Formula & Space group & System & Method & Remark & Result \\
\hline
Au5ZnGa & Cmcm, no. 63 & - & DFT-r2SCAN & - & average volume per atom 17 Å^3/atom \\
Cu2(HF)2(HF2)F2 & C2/c, no. 15 & - & DFT-r2SCAN & - & me* along b 28 m_e; electron effective mass at 6° from the c axis 38 m_e \\
Pb3Te2At2 & C2/m, no. 12 & - & r2SCAN+rVV10 & - & average volume per atom 40 Å^3/atom \\
AgMg2WO6 & P1 & at 600 K & DFT-r2SCAN & - & heat-carrier mean free path (median) 12 nm; median speed of heat-carrying phonons 2.9 km s⁻¹; median τph (heat carriers) 3.6 ps \\
CaMnIn4Se8 & R3m, no. 160 & - & r2SCAN+rVV10 & - & average Bader volume of Ca 15.4 Å^3; average Bader volume of Mn 12.6 Å^3; average Bader volume of In 18.6 Å^3; average Bader volume of Se 34.1 Å^3 \\
Sn2GeS4 & P21/c, no. 14 & - & r2SCAN+rVV10 & - & S 3p PDOS per atom integrated over occupied states 4.6; occupied S 3p band center relative to the valence band maximum -2.59 eV \\
PuIn3 & P4/mmm, no. 123 & +2.4% isotropic strain within the (001) plane & WC & not the ground state & total magnetic moment per atom 0.0 μB per atom \\
Sc2CuSi3 & Fmmm, no. 69 & - & DFT-r2SCAN & - & modulus of elasticity in shear 74 GPa; Young's modulus E 182 GPa \\
ScNiPtIn & F-43m, no. 216 & - & DFT-r2SCAN & - & distance between the nearest nickel and indium atoms 2.77 Å; distance between the nearest scandium and nickel atoms 2.77 Å; distance between the nearest scandium and platinum atoms 2.77 Å \\
LaPS4 & I41/acd, no. 142 & - & r2SCAN+rVV10 & - & root-mean-square displacement of lanthanum along the c axis at 298 K 0.093 Å; root-mean-square displacement of lanthanum perpendicular to the c axis at 298 K 0.107 Å; root-mean-square displacement of phosphorus along the c axis at 298 K 0.093 Å; root-mean-square displacement of phosphorus perpendicular to the c axis at 298 K 0.103 Å; root-mean-square displacement of sulfur along the c axis at 298 K 0.114 Å; root-mean-square displacement of sulfur perpendicular to the c axis at 298 K 0.118 Å \\
ScGeTe3 & P21/m, no. 11 & - & r2SCAN+rVV10 & - & incompressibility 30 GPa \\
Ba2CuUO6 & I4/m & - & DFT-HSE06 & the magnetic order is undecided & total magnetic moment per atom 0.0 μB per atom \\
Ca3Ni7Cu2 & R-3m, no. 166 & - & DFT-r2SCAN & - & N(EF) 0.70 per eV per atom \\
Li2MnCl4 & I-42m, no. 121 & ↑↑ spin arrangement & DFT-HSE06 & - & computed E_gap 5.8 eV \\
Pb3TiO5 & P21 & - & DFT-HSE06 & - & computed direct band gap 3.82 eV; bandgap calculated with spin–orbit coupling (SOC) 3.44 eV; theoretical density 7.33 g/cm³; energy above the lowest-energy combination of other phases 19 meV per atom \\
CaSc2O4 & Cmcm, no. 63 & at T = 300 K & DFT-r2SCAN & - & κL 11 W/m-K; lattice thermal conductivity without isotope scattering 11 W/m-K; lattice contribution to the thermal conductivity with 100 nm grains 7.7 W/m-K; lattice thermal diffusivity αL 4.0 mm²/s; volumetric heat capacity at constant volume 2.74 MJ/(m³ K); heat-capacity-weighted mean anharmonic linewidth relative to frequency (%) 1.6 \\
LiAg4F7 & P1 & - & r2SCAN shifted to the HSE06 gap & - & refractive index at 589 nm in a direction 49° from the b axis 1.49; index of refraction at 589 nm for light polarized 37° from the c-axis 3.19; refractive index at 589 nm in a direction 41° from the b axis 5.01 \\
MgAg8Ga4 & C2/m, no. 12 & - & DFT-r2SCAN & - & shortest Ga–Ga distance 2.79 Å; distance between the nearest silver and gallium atoms 2.83 Å; distance between the nearest magnesium and silver atoms 2.83 Å; shortest Ag–Ag distance 2.84 Å \\
Cu3Nb2O8 & P-1, no. 2 & Mo on the Nb site, 1 out of 4 & r2SCAN+D3(BJ) & not the ground state; doubtful: it includes the strain energy of another functional's geometry & substitutional energy 2.4 eV \\
CaSc2PdPt & Cmcm & - & DFT-PBEsol & - & lowest ω_opt(Γ) (< 0 if imaginary) 59.66 1/cm \\
CdPSe3 on Bi2Te2Se & - & - & r2SCAN+rVV10 with HSE06 band edges & - & barrier height for electrons going from Bi2Te2Se to CdPSe3 1.10 eV \\
AuBe5-type ZrNi5 (100) & - & top layer 2 Ni, then Zr & DFT-r2SCAN & - & work function φ 4.6 eV \\
InTa2Te4 & Imm2 & - & r2SCAN+rVV10 & - & ε2 at 3 eV excluding the intraband (Drude) term 10; ε2 at 5 eV excluding the intraband (Drude) term 12 \\
C3H5NS2 & P-1, no. 2 & - & DD-RSH-CAM & - & computed minimum direct energy gap 5.381 eV \\
C11H15NO & P-1, no. 2 & - & r2SCAN+rVV10 & - & principal component of the electric field gradient at the oxygen site -14.5 ×10²¹ V/m²; EFG asymmetry parameter η at the O site 0.38; size of the O NMR quadrupolar coupling CQ 9.00 MHz; highest O NQR frequency 2.63 MHz; principal component of the electric field gradient at the nitrogen site -7.22 ×10²¹ V/m²; EFG asymmetry parameter η at the N site 0.39 \\
Co3Nb on amorphous Al2O3 & - & - & DFT-r2SCAN & a learned potential made the glass & separated-electrode WF 4.202 eV; work of separation with slabs frozen at the interface geometry 1.850 J m⁻² \\
CsKSeF6 & P312, no. 149 & - & PBEsol+D3(BJ) & - & average volume per atom 21 Å^3/atom \\
TlBa2AcO5 & Cmc21, no. 36 & - & DFT-r2SCAN & - & E_hull 38 meV per atom; cohesion energy 5.11 eV atom⁻¹; theoretical density 7.36 g/cm³; formation energy with SOC -2.453 eV atom⁻¹ \\
Co4N & Pm-3m, no. 221 & external pressure of 4 GPa & DFT-r2SCAN & - & optical reflectivity at a wavelength of 589 nm 55.07 %; index of refraction at 589 nm 2.480; optical constant k at λ = 589 nm 3.157; index of refraction at 193 nm 1.641; optical constant k at λ = 193 nm 1.776 \\
YPd2In2 & P4/nmm & - & DFT-r2SCAN & - & CIELAB lightness 75; a* value 6; colour coordinate b* 8; CIE 1976 a,b chroma 10 \\
Cs3Au2I & Immm, no. 71 & - & DFT-r2SCAN & - & electron effective mass m* 0.51 m_e \\
AuNb2Te4 & C2/m, no. 12 & - & r2SCAN+rVV10 & - & ε2 at 0.5 eV excluding the intraband (Drude) term 32; ε2 at 0.75 eV excluding the intraband (Drude) term 18; ε2 at 1 eV excluding the intraband (Drude) term 16; ε2 at 1.25 eV excluding the intraband (Drude) term 16; ε2 at 1.5 eV excluding the intraband (Drude) term 14; ε2 at 2 eV excluding the intraband (Drude) term 15 \\